Simulation summary

We ran PBE0 on the C_{O}–Mg_{In} pair in cubic In2O3 (remark: C_O–Mg_In(+5) may not be converged; C_O(+6) may not be converged) and found that its binding energy of the complex ((C_{O}-Mg_{In})[5+] from C_{O}[6+] + Mg_{In}[-], > 0 is attractive) is 3.42 eV.
We ran r2SCAN on ScPdAl in No. 189 and found that its reflectance trough wavelength is 690 nm and its reflectivity at the dip is 56 %.